At the r2SCAN+rVV10 level, the (123̄2) face of Sr₄PtO₆ (R3̄c) shows a surface energy of 1.38 J/m².